Computed values

Formula  Symmetry  Theory  Incompressibility [GPa]
half-Heusler LiMgSb  #216  r2SCAN+rVV10  41
Bi2Ta3S6  #193  r2SCAN+rVV10  79